Simulation summary

When BaSrAu10 (Pmmm) is calculated with r²SCAN, the unscreened Drude ħω_p is 5.46 eV, the lowest principal unscreened plasma frequency is 4.34 eV, the lowest bulk plasmon energy is 21.47 eV, the localised surface plasmon Q factor (−ε1/ε2) for 633 nm light is 0.41, the total solar absorptance of an opaque surface is 34 % and the T_vis of a 10 nm film is 43 %.
When WMo4Si3 (I4/mcm) is calculated with PET-OMat-S (machine-learned potential), the mean atomic volume is 14.5 Å³ per atom.
We ran r2SCAN+SOC on Ta2Li (P21/m) and found that its mean atomic volume is 17.9 Å³ per atom.
When Ni4Au3 (I4/mmm) is calculated with r²SCAN, the normalized volume derivative of the magnetic moment, (V/M)(dM/dV) is 1.34 and the bulk modulus (K) is 171 GPa.
When holes in Mg3Zr2TiN6 (C2/m) is calculated with HSE06 + SOC, the Seebeck coefficient S at T = 300 K and doping concentration 1e+18 cm⁻³ is 522 uV/K, the Seebeck coefficient S at T = 300 K and doping concentration 1e+19 cm⁻³ is 331 uV/K, the Seebeck coefficient S at T = 300 K and doping concentration 1e+20 cm⁻³ is 179 uV/K and the Seebeck coefficient S at T = 300 K and doping concentration 1e+21 cm⁻³ is 74 uV/K.
We ran r²SCAN on MgZrRu4 (F-43m) (on the lattice of MgZrFe4) and found that its lowest optical phonon frequency at Γ (imaginary shown as negative) is 100.4 cm-1.
When HfWGaC (P-3m1) is calculated with r²SCAN, the density is 12.61 g/cm3, the average nearest-neighbor distance is 2.331 Å, the unit-cell parameter a is 3.188 Å, the unit cell dimension c is 13.28 Å and the ⟨dNN⟩ (W site, 3-fold coordination) is 2.142 Å.
When Mg on Cd's site in Mg5CdS6 (C2/m) is calculated with DD-RSH-CAM (remark: further charges may be stable), the ε(2+/0) − Ev is 0.23 eV and the Ec − ε(2+/0) is 3.45 eV.
We ran r2SCAN+rVV10 shifted to the HSE06 gap on Ta3SeBr4Cl3 (P3m1) and found that its n(E ⊥ c) at 589 nm is 2.23 and its nc(589 nm) is 2.46.
We ran r²SCAN on Cr2GeN (Cmcm) and found that its density of states at the Fermi level is 0.69 per eV per atom.
We ran r²SCAN on Sc4BiS2 (Cmcm) and found that its single-crystal elastic constant C44 is 41.2 GPa, its single-crystal elastic constant C55 is 49.3 GPa and its single-crystal elastic constant C66 is 70.1 GPa.
When Sr2PtO4 (Pbam) is calculated with r²SCAN, the mean atomic volume is 14.3 Å³ per atom.